{"compound": "cubic Th3Rh3Bi4", "space_group": "#220", "method": "GGA-PBE", "volume of the conventional unit cell (Z = 4) [Å³]": 1008, "volume per atom [Å³]": 25.21}